compound, symmetry, functional, absorption cross section per unit volume of a small sphere in water from 400 to 700 nm [μm²/μm³], absorption cross section per unit volume of a small sphere in water from 700 to 1350 nm [μm²/μm³]
Ni-Ru-Ir compound NiRuIr, "Imm2, No. 44", DFT-r2SCAN, 6.7, 1.8